Computed values

1. Y2Sc3Sn4 (No. 14): DFT (r2SCAN) density of electronic states at ε_F 0.48 per eV per atom
2. CuPd2Te2 (Ibam): DFT (r2SCAN) density of electronic states at ε_F 0.56 per eV per atom
3. LaPt2Ga2 (No. 139): DFT (r2SCAN) density of electronic states at ε_F 0.64 per eV per atom
4. Ti5VPt2 (No. 115): DFT (r2SCAN) density of electronic states at ε_F 0.79 per eV per atom
5. Ba3Ag4Ga4 (No. 71): DFT (r2SCAN) density of electronic states at ε_F 0.65 per eV per atom
6. YMo2Ga2 (No. 139): DFT (r2SCAN) density of electronic states at ε_F 0.28 per eV per atom
7. MgAg6In2 (P42/mnm): DFT (r2SCAN) density of electronic states at ε_F 0.27 per eV per atom
8. Zr2TiIn2 (No. 12): DFT (r2SCAN) density of electronic states at ε_F 0.46 per eV per atom